Computed values

We ran r²SCAN on Sr2CuGe2Si (space group Fmmm) and found that its ε2 at 3 eV excluding the intraband (Drude) term is 12 and its ε2 at 5 eV excluding the intraband (Drude) term is 7.5.

When a (100)-oriented surface of barium indium selenide Ba2In2Se5 (space group Pbca) is calculated with r2SCAN+rVV10, the surface IP is 5.07 eV.